Calculated properties

Ca6Bi2AsP (space group P21/c), Li on Ca's site, site 4e at 0.14 0.04 0.25; r²SCAN+rVV10 with HSE06 band edges (remark: further charges may be stable); N_unpaired (q = 0) 1; N_unpaired (q = -1) 0.00